We ran r2SCAN on TiTaPd6 in P4/mmm and found that its magnetic moment is 0.00 μB/formula unit.

When cubic CoTi2O4 in Fd-3m is calculated with LDA (remark: another spin order may be lower), the magnetic moment is 1.68 μB/formula unit.

When monoclinic Sr3CaNi4O8 in Pm is calculated with HSE06 (remark: another spin order may be lower), the magnetic moment is 8.0 μB/formula unit.

We ran r2SCAN+rVV10 on orthorhombic Ac4CoCl5 in Immm and found that its magnetic moment is 0.00 μB/formula unit.